DFT results

Calculations on Ti8Cr (space group I4/mmm) with PBEsol yield a cell volume of 286.7 Å³ and a number of atoms in the cell of 18.
Calculations on Nb2MoO6 (space group P42/mnm) with r2SCAN yield a cell volume (Z = 2) of 208.0 Å³.
Calculations on Ti2MoNi (space group P4/mmm) with rev-vdW-DF2 yield a cell volume of 57.96 Å³ and a number of atoms in the cell of 4.
With LDA, we obtain for RuPtNi4Si6 (space group I-42m) a cell volume (Z = 2) of 315.1 Å³.
Calculations on Hg5Cd3 (space group C2/m) with r2SCAN+rVV10 yield a cell volume of 739.8 Å³, a number of formula units Z of 4 and a volume per atom of 23.12 Å³.
Calculations on Ag2BiIF4 (space group P4/mmm) with HSE06 yield a cell volume (Z = 1) of 141.5 Å³ and a volume per atom of 17.69 Å³.
Calculations on Zn2GeSiAs4 (space group I-4) with r2SCAN yield a cell volume of 351.8 Å³ and a number of formula units Z of 2.
With PBEsol, we obtain for CrAu4 (space group I4/m) a cell volume of 164.4 Å³ and a number of formula units Z of 2.
Calculations on Ti2Co2SbAs (space group P-4m2) with MACE-MPA-0+D3(BJ) (machine-learned potential) yield a cell volume of 93.28 Å³, a number of formula units Z of 1 and a volume per atom of 15.55 Å³.
With TM, we obtain for AlB2-type LuB2 a cell volume of 32.49 Å³, a number of atoms in the cell of 3 and a volume per atom of 10.83 Å³.
Calculations on CsKAgSbCl6 (space group P42/mmc) with PET-OMat-S (machine-learned potential) yield a cell volume of 632.6 Å³ and a number of atoms in the cell of 20.
Calculations on (H3O)Cd(HCl)Cl2F (space group C2/m) with r2SCAN+rVV10 yield a cell volume (40 atoms) of 612.4 Å³.